DFT results

[r2SCAN meta-GGA] Cu3Au2O6 (C2): Young's modulus = 67 GPa
[r2SCAN meta-GGA] ordered Cs0.5Na1.5ThF6 (R3): Young's modulus = 25 GPa
[r2SCAN meta-GGA] Sc2Co2Sn (P4/mbm), no spin: Young's modulus = 115 GPa
[r2SCAN meta-GGA] Re2Os5B4 (R-3m): Young's modulus = 606 GPa